Simulation summary

Crystal; Space group; Case; Theory; Remark; Result
hexagonal GeO₂; -; complex formed by a P-for-Ge substitution and an O monovacancy (P_Ge–V_O); PBE0; the host may rearrange around P_Ge(-1); pairing energy for (P_Ge-V_O)′ formed from P_Ge′ + V_O× (positive means attraction) 0.03 eV
polar orthorhombic HfO₂; Pca2₁, orthorhombic; complex formed by a Sr-for-Hf substitution and a Ta-for-Hf substitution (Sr_Hf–Ta_Hf); PBE0; "Sr_Hf–Ta_Hf(-7) may not be converged; some electrons of Sr_Hf–Ta_Hf(-7) may be the host's own; some electrons of Ta_Hf(-5) may be the host's own; Ta_Hf(-5) may not be converged"; pairing energy for (Sr_Hf-Ta_Hf)′′′′′′′ formed from Sr_Hf′′ + Ta_Hf′′′′′ (positive means attraction) -1.16 eV
periclase (MgO); -; complex formed by an Al-for-Mg substitution and a B-for-Mg substitution (Al_Mg–B_Mg); HSE06; "Al_Mg–B_Mg(-3) can rearrange into a lower defect; Al_Mg–B_Mg(-3) has rearranged away from the named sites; the host may rearrange around Al_Mg–B_Mg(-3); some electrons of Al_Mg–B_Mg(-3) may be the host's own; Al_Mg–B_Mg can rearrange into a lower defect; some electrons of B_Mg(-2) may be the host's own"; pairing energy for Fermi level at the conduction band minimum (positive means attraction) 1.91 eV
ZrSiO₄; I4₁/amd, tetragonal; complex formed by an Al-for-Si substitution and an O monovacancy (Al_Si–V_O); r2SCAN; -; "pairing energy for (Al_Si-V_O)•• formed from Al_Si× + V_O•• (positive means attraction) 0.74 eV; pairing energy for (Al_Si-V_O)• formed from Al_Si′ + V_O•• (positive means attraction) 1.11 eV; pairing energy for (Al_Si-V_O)× formed from Al_Si′ + V_O• (positive means attraction) 0.80 eV; pairing energy for (Al_Si-V_O)′ formed from Al_Si′ + V_O× (positive means attraction) -0.21 eV; pairing energy for (Al_Si-V_O)′′ formed from Al_Si′ + V_O′ (positive means attraction) -0.58 eV"
wurtzite GaN; P6₃mc, hexagonal; complex formed by a S-for-N substitution and the F interstitial (S_N–Fᵢ); HSE06; "the host may rearrange around S_N–F_i(+2); F_i can rearrange into a lower defect"; pairing energy for (S_N-Fᵢ)•• formed from S_N• + Fᵢ• (positive means attraction) 0.09 eV
hexagonal La2O3; P-3m1; Y on La's site next to a vacancy of La; r2SCAN; "the host may rearrange around Y_La–v_La(0); the host may rearrange around v_La(0)"; pairing energy for (Y_La-V_La)× formed from Y_La× + V_La× (positive means attraction) 0.19 eV
4H-SiC; -; complex formed by a C-on-Si antisite and the F interstitial (C_Si–Fᵢ); HSE06; C_Si–F_i can rearrange into a lower defect; pairing energy for Fermi level at the conduction band minimum (positive means attraction) -0.20 eV
bixbyite In2O3; Ia-3; Mo on In's site next to Si on In's site; HSE06; -; "pairing energy for Fermi level at the host's own trapped hole's level (positive means attraction) -0.29 eV; pairing energy for Fermi level in the middle of the gap (positive means attraction) -0.29 eV; pairing energy for Fermi level at the conduction band minimum (positive means attraction) -0.01 eV; pairing energy for neutral pair from neutral constituents (positive means attraction) -0.01 eV"
alpha-Al₂O₃; R3̄c, rhombohedral; complex formed by a La-for-Al substitution and an O monovacancy (La_Al–V_O); PBE0; -; "pairing energy for (La_Al-V_O)•• formed from La_Al× + V_O•• (positive means attraction) 2.61 eV; pairing energy for (La_Al-V_O)• formed from La_Al× + V_O• (positive means attraction) 1.86 eV; pairing energy for (La_Al-V_O)× formed from La_Al× + V_O× (positive means attraction) 1.23 eV; pairing energy for (La_Al-V_O)′ formed from La_Al× + V_O′ (positive means attraction) 2.16 eV; pairing energy for (La_Al-V_O)′′ formed from La_Al× + V_O′′ (positive means attraction) 2.07 eV"
β-Ga₂O₃; C2/m, monoclinic; gallium–oxygen divacancy (V_Ga–V_O); PBE0; "v_Ga–v_O can rearrange into a lower defect; v_Ga can rearrange into a lower defect"; pairing energy for (V_Ga-V_O)′ formed from V_Ga′′′ + V_O•• (positive means attraction) 3.54 eV
rutile SnO₂; -; complex formed by a Ga-for-Sn substitution and a Ta-for-Sn substitution (Ga_Sn–Ta_Sn); HSE06; -; "pairing energy for (Ga_Sn-Ta_Sn)• formed from Ga_Sn× + Ta_Sn• (positive means attraction) 0.20 eV; pairing energy for (Ga_Sn-Ta_Sn)× formed from Ga_Sn′ + Ta_Sn• (positive means attraction) 0.55 eV"
zinc blende Si₀.₅Ge₀.₅; -; complex formed by a P-for-Ge substitution and a Ge monovacancy (P_Ge–V_Ge), chemically ordered alloy; r2SCAN; "P_Ge–v_Ge(+1) can rearrange into a lower defect; P_Ge–v_Ge can rearrange into a lower defect; v_Ge(0) can rearrange into a lower defect"; pairing energy for (P_Ge-V_Ge)• formed from P_Ge• + V_Ge× (positive means attraction) 0.17 eV